Computed values

At the r²SCAN level, tetragonal Ir₅Mg₂B₂P (space group P4/mbm) shows an energy above hull of 8 meV/atom, a cohesive energy of 6.01 eV/atom, a states at Fermi level of 0.27 per eV per atom, an unenhanced Sommerfeld coefficient of 6.4 mJ/(mol K²), a density of 13.99 g/cm³ and a formation energy with spin-orbit coupling of -0.502 eV/atom.